* ZnIn (space group Cmcm), spin-orbit: if heavy: DFT (r2SCAN) phonon-limited resistivity at 300 K along the most conductive direction (r2SCAN, with any spin-orbit correction) 9.35 μΩ-cm, resistivity along the most resistive direction divided by that along the least resistive (r²SCAN, any spin-orbit correction included) 1.35, phonon contribution to the resistivity at 77 K from Ziman's formula with the r2SCAN functional and any spin-orbit coupling (SOC) correction 2.29 μΩ-cm, r2SCAN phonon-limited temperature coefficient of resistivity α at 300 K with any correction for spin-orbit coupling 0.341 % per K, Drude transport lifetime τtr at T = 300 K 6.33 fs, intraband plasma energy at the r2SCAN level 8.66 eV
* tetragonal C1 O1 Ti4 (space group #109): DFT (r2SCAN) phonon-limited resistivity at 300 K along the most conductive direction (r2SCAN, with any spin-orbit correction) 23.12 μΩ-cm
* rhombohedral Al3 B1 C7 Zr6 (space group #160), spin-orbit: if heavy: DFT (r2SCAN) phonon-limited resistivity at 300 K along the most conductive direction (r2SCAN, with any spin-orbit correction) 23.85 μΩ-cm, resistivity along the most resistive direction divided by that along the least resistive (r²SCAN, any spin-orbit correction included) 6.96, phonon contribution to the resistivity at 77 K from Ziman's formula with the r2SCAN functional and any spin-orbit coupling (SOC) correction 2.09 μΩ-cm, phonon-limited TCR at 300 K 0.486 % per K, electron Drude lifetime τD at T = 300 K from r2SCAN, with spin–orbit correction if any 21.1 fs, plasma frequency ωp (r²SCAN, with any spin-orbit correction) 2.64 eV
* B32 LiCd: DFT (r2SCAN) phonon-limited resistivity at 300 K along the most conductive direction (r2SCAN, with any spin-orbit correction) 8.28 μΩ-cm